DFT results

C3H9N3O3 (P-1) was studied in r²SCAN+rVV10, where its dE_g/dP equals 21.5 meV/GPa, its theoretical slope of E_g versus the natural logarithm of volume equals -0.29 eV, its theoretical direct-gap volume deformation potential a_V equals -0.34 eV and its bulk modulus equals 13.6 GPa.

Sn5O6 (P21/c) was studied in r²SCAN+rVV10, where its dE_g/dP equals -214 meV/GPa, its theoretical slope of E_g versus the natural logarithm of volume equals 5.95 eV, its theoretical direct-gap volume deformation potential a_V equals 4.44 eV and its bulk modulus equals 27.7 GPa.

Within DFT-r2SCAN, La2BiAsO6 (Cmc21) is found to have a dE_g/dP of -37.6 meV/GPa, a theoretical slope of E_g versus the natural logarithm of volume of 2.94 eV, a theoretical direct-gap volume deformation potential a_V of 2.95 eV and a bulk modulus of 78.1 GPa.

Within DFT-r2SCAN, Ag2Mg(SeO3)2 (C2/m) is found to have a dE_g/dP of 26.3 meV/GPa, a theoretical slope of E_g versus the natural logarithm of volume of -1.94 eV, a theoretical direct-gap volume deformation potential a_V of -1.94 eV and a bulk modulus of 73.9 GPa.

Within r²SCAN+rVV10, C9H6DyN3O7 (P-1) (remark: 4f levels left out) is found to have a dE_g/dP of 56.0 meV/GPa, a theoretical slope of E_g versus the natural logarithm of volume of -1.40 eV, a theoretical direct-gap volume deformation potential a_V of -1.03 eV and a bulk modulus of 24.9 GPa.

FePd2O6 (P-31m) was studied in r²SCAN+rVV10, where its dE_g/dP equals -54.8 meV/GPa, its theoretical slope of E_g versus the natural logarithm of volume equals 2.45 eV, its theoretical direct-gap volume deformation potential a_V equals 1.83 eV, its logarithmic derivative of the magnetic moment with respect to volume equals 0.11 and its bulk modulus equals 44.7 GPa.

Within DFT-r2SCAN, YSAG (yttrium scandium aluminum garnet) is found to have a dE_g/dP of 22.0 meV/GPa, a theoretical slope of E_g versus the natural logarithm of volume of -3.77 eV, a theoretical direct-gap volume deformation potential a_V of -3.77 eV and a bulk modulus of 171 GPa.

Within DFT-r2SCAN, Ag2HgSiS4 (Pmn2_1) is found to have a dE_g/dP of 33.3 meV/GPa, a theoretical slope of E_g versus the natural logarithm of volume of -1.99 eV, a theoretical direct-gap volume deformation potential a_V of -1.99 eV and a bulk modulus of 59.8 GPa.

yttrium(III) chloride (YCl3) (C2/m) was studied in r²SCAN+rVV10, where its dE_g/dP equals -323 meV/GPa, its theoretical slope of E_g versus the natural logarithm of volume equals 3.84 eV, its theoretical direct-gap volume deformation potential a_V equals 3.56 eV and its bulk modulus equals 11.9 GPa.

C4H6FO6Tb (C2/m) was studied in r²SCAN+rVV10 (remark: 4f levels left out), where its dE_g/dP equals -96.0 meV/GPa, its theoretical slope of E_g versus the natural logarithm of volume equals 2.64 eV, its theoretical direct-gap volume deformation potential a_V equals 1.18 eV and its bulk modulus equals 27.5 GPa.

CsPbPSe4 (Pnma) was studied in r²SCAN+rVV10, where its dE_g/dP equals -81.1 meV/GPa, its theoretical slope of E_g versus the natural logarithm of volume equals 1.49 eV, its theoretical direct-gap volume deformation potential a_V equals 1.98 eV and its bulk modulus equals 18.4 GPa.

Within DFT-r2SCAN, GdOCl (P4/nmm) is found to have a dE_g/dP of 2.2 meV/GPa, a theoretical slope of E_g versus the natural logarithm of volume of -0.17 eV, a theoretical direct-gap volume deformation potential a_V of -0.17 eV, a logarithmic derivative of the magnetic moment with respect to volume of 0.00 and a bulk modulus of 76.5 GPa.